Calculated properties

Q: What does MACE-MPA-0 (machine-learned potential) give for tetragonal Ba4BiOP (I4mm)?
A: The cell volume is 498.1 Å³ and the number of atoms in the cell is 14.

Q: What does DFT (r2SCAN) give for rhombohedral CdF12K6 (R-3)?
A: The cell volume (hexagonal axes) is 1096 Å³, the number of atoms in the cell is 57 and the volume per atom is 19.23 Å³.

Q: What does r2SCAN+D3(BJ)-ATM give for orthorhombic CuIrSc (Cmcm)?
A: The cell volume is 189.8 Å³ and the number of formula units Z is 4.

Task: estimate the DFT (PBEsol) result for orthorhombic Ca2O4Pt (Pbam).
Answer: unit-cell volume (Z = 2) 173.8 Å³ and volume per atom 12.41 Å³

Q: What does DFT (r2SCAN) give for orthorhombic phosphorus pentoxide (Fdd2)?
A: The unit cell volume is 709.0 Å³, the number of formula units Z is 8 and the volume per atom is 12.66 Å³.

Task: estimate the PBE+D3(BJ) result for orthorhombic Mo3NbSe8 (Pmm2).
Answer: cell volume (Z = 1) 239.5 Å³

Q: What does PBE+U give for monoclinic CoF6KZn (C2/m)?
A: The unit-cell volume (36 atoms) is 557.6 Å³.

Task: estimate the r2SCAN+rVV10 result for tetragonal Bi2KSr (P4/mmm).
Answer: unit-cell volume 148.9 Å³, number of atoms in the cell 4 and volume per atom 37.22 Å³

Q: What does MS1 give for CuAu-ordered CuInS2?
A: The conventional cell volume is 85.63 Å³ and the number of formula units Z is 1.

Q: What does DFT (PBEsol) give for rock-salt rubidium hydride (Fm-3m)?
A: The volume of the unit cell (8 atoms) is 208.2 Å³.

Q: What does DFT (r2SCAN) give for Sn4NO (I41md)?
A: The unit cell volume is 560.6 Å³ and the number of formula units Z is 4.

Task: estimate the DFT (r2SCAN) result for monoclinic S3SeSr4 (C2/m).
Answer: unit cell volume 454.2 Å³ and number of atoms in the cell 16

Task: estimate the DFT (r2SCAN) result for tetragonal AgAu2Zn (P4/mmm).
Answer: cell volume 66.00 Å³, number of atoms in the cell 4 and volume per atom 16.50 Å³

Q: What does DFT (r2SCAN) give for Sc2Se3 (Fddd)?
A: The unit-cell volume (80 atoms) is 1940 Å³ and the volume per atom is 24.25 Å³.

Q: What does DFT (PBEsol) give for triclinic Co2Fe6Mn3Ni4 (P-1) (remark: doubtful)?
A: The unit cell volume is 154.7 Å³ and the number of formula units Z is 1.

Q: What does DFT (PBE) give for orthorhombic Li3SbTe4 (Amm2)?
A: The unit cell volume is 414.3 Å³ and the number of atoms in the cell is 16.

Task: estimate the DFT (r2SCAN) result for monoclinic AgBa8Sn2 (C2/m).
Answer: conventional cell volume (Z = 2) 1021 Å³ and volume per atom 46.42 Å³

Q: What does r2SCAN+U give for orthorhombic BiCr2O8Pt (Cmmm)?
A: The unit cell volume (24 atoms) is 264.2 Å³.

Q: What does r2SCAN+rVV10 give for CsK(OH)2·4H2O (P4mm)?
A: The volume of the conventional unit cell (18 atoms) is 174.4 Å³.

Q: What does DFT (r2SCAN) give for Y3Pa3Ge2Si9 (Pmm2)?
A: The cell volume is 331.8 Å³ and the number of formula units Z is 1.

Task: estimate the DFT (PBE) result for rhombohedral As3PZn6 (R-3m).
Answer: unit cell volume (hexagonal axes) 611.3 Å³ and number of atoms in the cell 30

Q: What does MACE-MPA-0 (machine-learned potential) give for AgIn3O2 (R-3m)?
A: The unit cell volume (hexagonal axes) is 397.3 Å³ and the number of atoms in the cell is 18.

Task: estimate the DFT (r2SCAN) result for tetragonal Cu8Ir (I4/mmm).
Answer: conventional cell volume 212.8 Å³ and number of formula units Z 2

Q: What does PET-MAD-S 1.6 (machine-learned potential) give for hexagonal As4Be3La2 (P-6m2)?
A: The conventional cell volume is 217.5 Å³ and the number of atoms in the cell is 9.

Q: What does PET-OMAD-S (machine-learned potential) give for tetragonal PdTa (P4/mmm)?
A: The volume of the unit cell is 31.48 Å³ and the number of atoms in the cell is 2.

Task: estimate the MACE-MPA-0 (machine-learned potential) result for murdochite-type MnNi6O8 (Fm-3m) (remark: not the ground state).
Answer: cell volume 608.0 Å³ and number of atoms in the cell 60

Task: estimate the PET-OMAD-S (machine-learned potential) result for rhombohedral AsGa4PSb2 (R3m).
Answer: unit-cell volume (hexagonal axes) 595.8 Å³ and number of atoms in the cell 24

Task: estimate the r2SCAN+U result for orthorhombic F10Fe2OSc2 (Fmmm).
Answer: conventional cell volume 954.6 Å³ and number of formula units Z 4

Q: What does DFT (PBEsol) give for orthorhombic Ag2GeSe2Te (Imm2)?
A: The unit cell volume is 320.8 Å³ and the number of formula units Z is 2.

Task: estimate the DFT (r2SCAN) result for cubic AgNa3O (Pm-3m).
Answer: cell volume (Z = 1) 96.90 Å³

Task: estimate the DFT (r2SCAN) result for monoclinic MgMnS2 (C2/c).
Answer: unit cell volume 560.0 Å³ and number of atoms in the cell 32

Q: What does r2SCAN+rVV10 give for orthorhombic C6Cs3Rb2 (C2221)?
A: The unit-cell volume is 1825 Å³, the number of atoms in the cell is 44 and the volume per atom is 41.48 Å³.